{"compound": "C6H14I4N2O2Zn", "space_group": "#2", "method": "r2SCAN+rVV10", "energy above hull [meV/atom]": 95, "cohesive energy [eV/atom]": 3.93, "density [g/cm³]": 2.93, "formation energy with spin-orbit coupling [eV/atom]": -0.421}
{"compound": "Tl2ScInI6", "space_group": "#146", "method": "r2SCAN+rVV10", "energy above hull [meV/atom]": 56, "cohesive energy [eV/atom]": 2.94, "density [g/cm³]": 5.26, "formation energy with spin-orbit coupling [eV/atom]": -0.869}
{"compound": "C12H16FNO4", "space_group": "P-1", "method": "r2SCAN+rVV10", "energy above hull [meV/atom]": 223, "cohesive energy [eV/atom]": 4.68, "density [g/cm³]": 1.50}
{"compound": "CePu2O6", "space_group": "#164", "method": "DFT (r2SCAN)", "energy above hull [meV/atom]": 3, "cohesive energy [eV/atom]": 6.68, "density [g/cm³]": 10.1, "formation energy with spin-orbit coupling [eV/atom]": -3.619}
{"compound": "Tl2AgSrCl5", "space_group": "Cmc21", "method": "r2SCAN+rVV10", "energy above hull [meV/atom]": 36, "cohesive energy [eV/atom]": 3.46, "density [g/cm³]": 5.13, "formation energy with spin-orbit coupling [eV/atom]": -1.598}
{"compound": "La(OH)S", "space_group": "#11", "method": "DFT (r2SCAN)", "energy above hull [meV/atom]": 0.0, "cohesive energy [eV/atom]": 5.30, "density [g/cm³]": 4.22}
{"compound": "Sn(SeO3)2", "space_group": "#14", "method": "DFT (r2SCAN)", "energy above hull [meV/atom]": 0.0, "cohesive energy [eV/atom]": 3.95, "density [g/cm³]": 4.57, "formation energy with spin-orbit coupling [eV/atom]": -1.131, "lab value": "density 4.68 g/cm³ (β, monoclinic, single crystal, calculated from X-ray cell)"}
{"compound": "RbLiSO3·2H2O", "space_group": "Cm", "method": "DFT (r2SCAN)", "energy above hull [meV/atom]": 47, "cohesive energy [eV/atom]": 3.87, "density [g/cm³]": 2.43}